{"formula": "V2Mn2C3", "sg": "C2/m", "xc": "r2SCAN", "remark": "another spin order may be lower", "net moment per formula unit [μB]": 5.60}
{"formula": "Dy2Pd2Cd", "sg": "P4/mbm", "xc": "PBEsol+SOC", "remark": "other calculations of this phase find no net moment", "net moment per formula unit [μB]": 9.27}
{"formula": "Al7RhW12O48", "sg": "P1", "xc": "r2SCAN", "net moment per formula unit [μB]": 0.00}
{"formula": "HgSb2", "sg": "P-3m1", "xc": "r2SCAN+rVV10", "net moment per formula unit [μB]": 0.00}
{"formula": "ThSnN", "sg": "P4/nmm", "xc": "HSE06", "net moment per formula unit [μB]": 0.00}
{"formula": "NbP", "sg": "I41md", "xc": "r2SCAN+rVV10", "net moment per formula unit [μB]": 0.00}
{"formula": "TaMoSe3Te", "sg": "P3m1", "xc": "PBE+D3(BJ)", "net moment per formula unit [μB]": 0.26}
{"formula": "NiPd5Ag2", "sg": "P2/m", "xc": "PBEsol", "remark": "another spin order may be lower", "net moment per formula unit [μB]": 1.80}
{"formula": "Hf2Zr3Sn2Sb2", "sg": "Cmcm", "xc": "r2SCAN+rVV10", "net moment per formula unit [μB]": 0.00}
{"formula": "V2CoNiGe2", "sg": "P-4m2", "xc": "r2SCAN", "remark": "another spin order may be lower", "net moment per formula unit [μB]": 1.00}
{"formula": "CsCrV2O7", "sg": "P2/c", "xc": "r2SCAN+rVV10", "remark": "the magnetic order is undecided", "net moment per formula unit [μB]": 3.00}
{"formula": "Sm2Ni2Hg", "sg": "Cmmm", "xc": "r2SCAN", "remark": "4f moments left out", "net moment per formula unit [μB]": 0.00}